crystal & space group & case & theory & result \\
\hline
rhombohedral PtMgBa3O6 & No. 167 & 600 K & r2SCAN & phonon frequency below which 50% of the heat is carried for a grain size of 100 nm 66 cm⁻¹; phonon frequency below which 90% of the heat is carried for a grain size of 100 nm 198 cm⁻¹ \\
orthorhombic RbVO5P & No. 19 & 600 K & r²SCAN+U & phonon frequency below which 50% of the heat is carried for a grain size of 100 nm 43 cm⁻¹ \\
trigonal AlGeO3 & No. 162 & 600 K & r2SCAN & phonon frequency below which 50% of the heat is carried for a grain size of 100 nm 121 cm⁻¹; phonon frequency below which 90% of the heat is carried for a grain size of 100 nm 331 cm⁻¹ \\
tetragonal Bi4Pd4Zr3 & No. 121 & 300 K & r2SCAN & phonon frequency below which 50% of the heat is carried for a grain size of 100 nm 43 cm⁻¹; phonon frequency below which 90% of the heat is carried for a grain size of 100 nm 92 cm⁻¹ \\
tetragonal GaAgGeSe4 & No. 82 & 300 K & r²SCAN+rVV10 & phonon frequency below which 50% of the heat is carried for a grain size of 100 nm 34 cm⁻¹; phonon frequency below which 90% of the heat is carried for a grain size of 100 nm 76 cm⁻¹ \\
rhombohedral CrBO3 & No. 167 & 300 K & r²SCAN+U & phonon frequency below which 50% of the heat is carried for a grain size of 100 nm 187 cm⁻¹; phonon frequency below which 90% of the heat is carried for a grain size of 100 nm 328 cm⁻¹ \\
rhombohedral PaOI2 & No. 160 & 300 K & r²SCAN+rVV10 & phonon frequency below which 50% of the heat is carried for a grain size of 100 nm 66 cm⁻¹; phonon frequency below which 90% of the heat is carried for a grain size of 100 nm 128 cm⁻¹ \\
tetragonal RhNiTeO6 & No. 102 & 300 K & r²SCAN+U & phonon frequency below which 50% of the heat is carried for a grain size of 100 nm 120 cm⁻¹; phonon frequency below which 90% of the heat is carried for a grain size of 100 nm 234 cm⁻¹ \\
tetragonal Fe2Sr3O4Cl2 & No. 139 & 600 K & r²SCAN+U & phonon frequency below which 50% of the heat is carried for a grain size of 100 nm 98 cm⁻¹; phonon frequency below which 90% of the heat is carried for a grain size of 100 nm 383 cm⁻¹ \\
ScAsO3 & C2/c & at 600 K & r2SCAN & phonon frequency below which 50% of the heat is carried for a grain size of 100 nm 70 cm⁻¹; phonon frequency below which 90% of the heat is carried for a grain size of 100 nm 271 cm⁻¹ \\
rhombohedral AlPrO3 & - & 300 K & r2SCAN & phonon frequency below which 50% of the heat is carried for a grain size of 100 nm 233 cm⁻¹; phonon frequency below which 90% of the heat is carried for a grain size of 100 nm 498 cm⁻¹ \\
Sr2PdF6 & Cmce & at 300 K & r2SCAN & phonon frequency below which 50% of the heat is carried for a grain size of 100 nm 54 cm⁻¹; phonon frequency below which 90% of the heat is carried for a grain size of 100 nm 176 cm⁻¹ \\
Cd2SnSiP4 & I-4 & at 600 K & r2SCAN & phonon frequency below which 50% of the heat is carried for a grain size of 100 nm 47 cm⁻¹; phonon frequency below which 90% of the heat is carried for a grain size of 100 nm 97 cm⁻¹ \\
β-ReCl4 & - & 300 K & r²SCAN+rVV10 & phonon frequency below which 50% of the heat is carried for a grain size of 100 nm 34 cm⁻¹; phonon frequency below which 90% of the heat is carried for a grain size of 100 nm 92 cm⁻¹ \\
BiCu3Se4 & Pmn21 & at 300 K & r2SCAN & phonon frequency below which 50% of the heat is carried for a grain size of 100 nm 41 cm⁻¹; phonon frequency below which 90% of the heat is carried for a grain size of 100 nm 103 cm⁻¹ \\
tetragonal SnGa2MgAs4 & No. 121 & 600 K & r²SCAN+rVV10 & phonon frequency below which 50% of the heat is carried for a grain size of 100 nm 55 cm⁻¹; phonon frequency below which 90% of the heat is carried for a grain size of 100 nm 133 cm⁻¹ \\
MgHfN2 & Pnma & at 600 K & r2SCAN & phonon frequency below which 50% of the heat is carried for a grain size of 100 nm 86 cm⁻¹; phonon frequency below which 90% of the heat is carried for a grain size of 100 nm 265 cm⁻¹ \\
monoclinic AlLiNa2F6 & No. 14 & 300 K & r2SCAN & phonon frequency below which 50% of the heat is carried for a grain size of 100 nm 71 cm⁻¹; phonon frequency below which 90% of the heat is carried for a grain size of 100 nm 362 cm⁻¹ \\
orthorhombic NbCa2N3 & No. 36 & 300 K & r2SCAN & phonon frequency below which 50% of the heat is carried for a grain size of 100 nm 107 cm⁻¹; phonon frequency below which 90% of the heat is carried for a grain size of 100 nm 226 cm⁻¹ \\
cubic Cr4AlNiS8 & No. 216 & 600 K & r2SCAN & phonon frequency below which 50% of the heat is carried for a grain size of 100 nm 78 cm⁻¹; phonon frequency below which 90% of the heat is carried for a grain size of 100 nm 186 cm⁻¹ \\
monoclinic CuMgSe2O8 & No. 14 & 300 K & r2SCAN & phonon frequency below which 50% of the heat is carried for a grain size of 100 nm 66 cm⁻¹; phonon frequency below which 90% of the heat is carried for a grain size of 100 nm 211 cm⁻¹ \\
rhombohedral SrMnS2O8 & No. 148 & 300 K & r²SCAN+U & phonon frequency below which 50% of the heat is carried for a grain size of 100 nm 70 cm⁻¹; phonon frequency below which 90% of the heat is carried for a grain size of 100 nm 185 cm⁻¹ \\
CaNiPt3O8 & R-3m & at 600 K & r²SCAN+U & phonon frequency below which 50% of the heat is carried for a grain size of 100 nm 83 cm⁻¹; phonon frequency below which 90% of the heat is carried for a grain size of 100 nm 228 cm⁻¹ \\
orthorhombic CuLaO3 & No. 40 & 600 K & r2SCAN & phonon frequency below which 50% of the heat is carried for a grain size of 100 nm 74 cm⁻¹; phonon frequency below which 90% of the heat is carried for a grain size of 100 nm 224 cm⁻¹ \\
Sr3Ga3N5 & P-1 & at 600 K & r2SCAN & phonon frequency below which 50% of the heat is carried for a grain size of 100 nm 50 cm⁻¹; phonon frequency below which 90% of the heat is carried for a grain size of 100 nm 192 cm⁻¹ \\
BaV3O8 & P-1 & at 600 K & r²SCAN+U & phonon frequency below which 50% of the heat is carried for a grain size of 100 nm 62 cm⁻¹; phonon frequency below which 90% of the heat is carried for a grain size of 100 nm 428 cm⁻¹ \\
rhombohedral SnNiO3 & No. 148 & 600 K & r²SCAN+U & phonon frequency below which 50% of the heat is carried for a grain size of 100 nm 90 cm⁻¹; phonon frequency below which 90% of the heat is carried for a grain size of 100 nm 229 cm⁻¹ \\
monoclinic AuFrSiS3 & No. 12 & 600 K & r²SCAN+rVV10 & phonon frequency below which 50% of the heat is carried for a grain size of 100 nm 27 cm⁻¹; phonon frequency below which 90% of the heat is carried for a grain size of 100 nm 349 cm⁻¹ \\
orthorhombic InScTe3 & No. 36 & 600 K & r²SCAN+rVV10 & phonon frequency below which 50% of the heat is carried for a grain size of 100 nm 35 cm⁻¹; phonon frequency below which 90% of the heat is carried for a grain size of 100 nm 73 cm⁻¹ \\
orthorhombic VAg3Se2S2 & No. 35 & 300 K & r²SCAN+rVV10 & phonon frequency below which 50% of the heat is carried for a grain size of 100 nm 22 cm⁻¹; phonon frequency below which 90% of the heat is carried for a grain size of 100 nm 56 cm⁻¹ \\
hexagonal CaBaAs2 & No. 187 & 300 K & r²SCAN+rVV10 & phonon frequency below which 50% of the heat is carried for a grain size of 100 nm 61 cm⁻¹; phonon frequency below which 90% of the heat is carried for a grain size of 100 nm 102 cm⁻¹ \\
monoclinic ScLaGe2O7 & No. 5 & 300 K & r2SCAN & phonon frequency below which 50% of the heat is carried for a grain size of 100 nm 79 cm⁻¹; phonon frequency below which 90% of the heat is carried for a grain size of 100 nm 309 cm⁻¹ \\